| compound | symmetry | theory | result |
|---|---|---|---|
| Ni4Zn3Sn | I4/mmm | DFT-r2SCAN | field gradient Vzz (Ni) -1.09 ×10²¹ V/m²; field gradient's asymmetry (Ni) 0.11; quadrupole coupling size (Ni) 4.27 MHz; highest NQR line (Ni) 2.14 MHz; field gradient Vzz (Sn) -4.05 ×10²¹ V/m²; field gradient's asymmetry (Sn) 0.00 |
| Si(NH3)2F4·2NH3 | Cmce | r²SCAN+rVV10 | field gradient Vzz (Si) -1.43 ×10²¹ V/m²; field gradient's asymmetry (Si) 0.01; field gradient Vzz (F) 11.5 ×10²¹ V/m²; field gradient's asymmetry (F) 0.11 |
| TiUF6 | No. 71 | r²SCAN+U | field gradient Vzz (Ti) 8.87 ×10²¹ V/m²; field gradient's asymmetry (Ti) 0.14; quadrupole coupling size (Ti) 53.0 MHz; highest NQR line (Ti) 11.3 MHz |
| RbNaMg2P2 | P4mm | r²SCAN+rVV10 | field gradient Vzz (Rb) -1.47 ×10²¹ V/m²; field gradient's asymmetry (Rb) 0.00; quadrupole coupling size (Rb) 4.75 MHz; highest NQR line (Rb) 2.37 MHz; field gradient Vzz (Na) 0.97 ×10²¹ V/m²; field gradient's asymmetry (Na) 0.00 |
| LuAlO3 | P63/mmc | DFT-r2SCAN | field gradient Vzz (Lu) 20.5 ×10²¹ V/m²; field gradient's asymmetry (Lu) 0.00; quadrupole coupling size (Lu) 1726 MHz; highest NQR line (Lu) 370 MHz; field gradient Vzz (Al) -3.91 ×10²¹ V/m²; field gradient's asymmetry (Al) 0.00 |
| Sn2FeCa2 | No. 12 | DFT-r2SCAN | field gradient Vzz (Fe) 2.27 ×10²¹ V/m²; field gradient's asymmetry (Fe) 0.71 |
| Ag2ZnGeS4 | Pmn21 | DFT-r2SCAN | field gradient Vzz (Ag) 5.21 ×10²¹ V/m²; field gradient's asymmetry (Ag) 0.81; field gradient Vzz (Zn) 1.50 ×10²¹ V/m²; field gradient's asymmetry (Zn) 0.61; quadrupole coupling size (Zn) 4.41 MHz; highest NQR line (Zn) 1.25 MHz |
| RuSc6As2 | No. 189 | DFT-r2SCAN | field gradient Vzz (Ru) 7.50 ×10²¹ V/m²; field gradient's asymmetry (Ru) 0.23; quadrupole coupling size (Ru) 83.5 MHz; highest NQR line (Ru) 24.8 MHz; field gradient Vzz (As) -0.28 ×10²¹ V/m²; field gradient's asymmetry (As) 0.63 |
| PdCaIO6 | No. 163 | DFT-r2SCAN | field gradient Vzz (Ca) -1.28 ×10²¹ V/m²; field gradient's asymmetry (Ca) 0.51; quadrupole coupling size (Ca) 1.26 MHz; highest NQR line (Ca) 0.263 MHz; field gradient Vzz (I) -3.03 ×10²¹ V/m²; field gradient's asymmetry (I) 0.87 |
| AlZn4Pt5 | No. 123 | DFT-r2SCAN | field gradient Vzz (Al) -0.86 ×10²¹ V/m²; field gradient's asymmetry (Al) 0.00; quadrupole coupling size (Al) 3.04 MHz; highest NQR line (Al) 0.913 MHz |
| Zr6Sb2P | P-62m | DFT-r2SCAN | field gradient Vzz (Sb) 1.58 ×10²¹ V/m²; field gradient's asymmetry (Sb) 0.00; quadrupole coupling size (Sb) 20.8 MHz; highest NQR line (Sb) 6.23 MHz; field gradient Vzz (P) -2.40 ×10²¹ V/m²; field gradient's asymmetry (P) 0.00 |
| LiPaVO5 | C2/c | DFT-r2SCAN | field gradient Vzz (Li) 0.20 ×10²¹ V/m²; field gradient's asymmetry (Li) 0.89; quadrupole coupling size (Li) 0.194 MHz; highest NQR line (Li) 0.109 MHz; field gradient Vzz (V) 7.81 ×10²¹ V/m²; field gradient's asymmetry (V) 0.20 |
| Al5Rh3La2 | No. 72 | DFT-r2SCAN | field gradient Vzz (La) 3.47 ×10²¹ V/m²; field gradient's asymmetry (La) 0.95; quadrupole coupling size (La) 17.3 MHz; highest NQR line (La) 3.34 MHz |
| PuPbBr6 | No. 12 | r²SCAN+rVV10 | field gradient Vzz (Pb) -9.59 ×10²¹ V/m²; field gradient's asymmetry (Pb) 0.92 |
| U3AgLi3Se8 | No. 166 | DFT-r2SCAN | field gradient Vzz (Li) -0.013 ×10²¹ V/m²; field gradient's asymmetry (Li) 0.98; quadrupole coupling size (Li) 0.012 MHz; highest NQR line (Li) 0.007 MHz; field gradient Vzz (Ag) 2.32 ×10²¹ V/m²; field gradient's asymmetry (Ag) 0.00 |
| C14H14Br2NbO4 | No. 15 | r²SCAN+rVV10 | field gradient Vzz (Nb) 6.90 ×10²¹ V/m²; field gradient's asymmetry (Nb) 0.39; quadrupole coupling size (Nb) 53.4 MHz; highest NQR line (Nb) 8.78 MHz; field gradient Vzz (Br) 29.2 ×10²¹ V/m²; field gradient's asymmetry (Br) 0.19 |
| ZnGa2Al2 | Ibam | DFT-r2SCAN | field gradient Vzz (Zn) 5.01 ×10²¹ V/m²; field gradient's asymmetry (Zn) 0.74; quadrupole coupling size (Zn) 14.8 MHz; highest NQR line (Zn) 4.09 MHz; field gradient Vzz (Ga) -4.70 ×10²¹ V/m²; field gradient's asymmetry (Ga) 0.07 |
| CeThN2Te | I4mm | DFT-r2SCAN | field gradient Vzz (Ce) 17.3 ×10²¹ V/m²; field gradient's asymmetry (Ce) 0.00; field gradient Vzz (Th) 29.3 ×10²¹ V/m²; field gradient's asymmetry (Th) 0.00; quadrupole coupling size (Th) 2207 MHz; highest NQR line (Th) 662 MHz |
| ScCoAc2O6 | No. 12 | r²SCAN+U | field gradient Vzz (Co) -0.172 ×10²¹ V/m²; field gradient's asymmetry (Co) 0.65; quadrupole coupling size (Co) 1.74 MHz; highest NQR line (Co) 0.357 MHz; field gradient Vzz (Sc) 0.27 ×10²¹ V/m²; field gradient's asymmetry (Sc) 0.50 |
| Yb5Ni4Ge10 | P4/mbm | DFT-r2SCAN | field gradient Vzz (Ni) -3.00 ×10²¹ V/m²; field gradient's asymmetry (Ni) 0.39; quadrupole coupling size (Ni) 11.8 MHz; highest NQR line (Ni) 6.02 MHz |
| InYFr2Cl6 | No. 225 | r²SCAN+rVV10 | field gradient Vzz (Fr) 0.00 ×10²¹ V/m²; field gradient Vzz (Y) 0.00 ×10²¹ V/m²; field gradient Vzz (In) 0.00 ×10²¹ V/m²; field gradient Vzz (Cl) 3.68 ×10²¹ V/m²; field gradient's asymmetry (Cl) 0.00; quadrupole coupling size (Cl) 7.28 MHz |
| K2SnTa6Br18 | R-3 | r²SCAN+rVV10 | field gradient Vzz (Ta) -13.5 ×10²¹ V/m²; field gradient's asymmetry (Ta) 0.05; quadrupole coupling size (Ta) 1038 MHz; highest NQR line (Ta) 222 MHz |
| Rb2LiNbSe4 | Fddd | r²SCAN+rVV10 | field gradient Vzz (Rb) 3.14 ×10²¹ V/m²; field gradient's asymmetry (Rb) 0.78; quadrupole coupling size (Rb) 10.1 MHz; highest NQR line (Rb) 5.55 MHz; field gradient Vzz (Li) -0.044 ×10²¹ V/m²; field gradient's asymmetry (Li) 0.54 |
| TlKGeTe2S | No. 12 | r²SCAN+rVV10 | field gradient Vzz (Ge) 5.49 ×10²¹ V/m²; field gradient's asymmetry (Ge) 0.93; quadrupole coupling size (Ge) 26.0 MHz; highest NQR line (Ge) 4.01 MHz; field gradient Vzz (S) -14.9 ×10²¹ V/m²; field gradient's asymmetry (S) 0.46 |